Computed values

r²SCAN with HSE06 band edges gives chlorine on the oxygen site (ClO) in BaTa2O6 (P-31m, no. 162) (growth conditions most conducive to defect formation) (remark: further charges may be stable) a formation energy with Fermi level at valence band top (charge +1) of -2.55 eV.